First-principles data

r2SCAN + spin-orbit coupling gives electrons in the conduction band of CdSb2O6 (P-31m) a Seebeck coefficient S at T = 600 K and doping concentration 1e+18 cm⁻³ of -415 uV/K, a Seebeck coefficient S at T = 600 K and doping concentration 1e+19 cm⁻³ of -223 uV/K and a Seebeck coefficient S at T = 600 K and doping concentration 1e+20 cm⁻³ of -75 uV/K.
HSE06 + spin-orbit coupling predicts that electrons in the conduction band of VSbO2F6 (P-1) (remark: The electrons are so heavy that they may hop rather than move in bands, which the calculation assumes) has a Seebeck coefficient S at T = 600 K and doping concentration 1e+18 cm⁻³ of -783 uV/K, a Seebeck coefficient S at T = 600 K and doping concentration 1e+19 cm⁻³ of -585 uV/K, a Seebeck coefficient S at T = 600 K and doping concentration 1e+20 cm⁻³ of -386 uV/K and a Seebeck coefficient S at T = 600 K and doping concentration 1e+21 cm⁻³ of -180 uV/K.